cubic Ru$_4$YAs$_{12}$ (Im$\bar{3}$); r²SCAN; average Bader charge of Y: 1.86 e; average Bader charge of Ru: -0.08 e; average Bader charge of As: -0.13 e
hexagonal TiTa$_4$N$_5$ (P$\bar{6}$m2); r2SCAN+SOC; enthalpy of formation: -1.4 eV per atom
monoclinic IrSiTe (P2$_1$/c), (010) surface plane, top layer Si, then Te; r²SCAN; theoretical surface band gap: 0.41 eV
hexagonal InRhGd (P$\bar{6}$2m); r²SCAN; slope of ln(magnetic moment) vs. ln(volume): 0.04; bulk modulus B: 103 GPa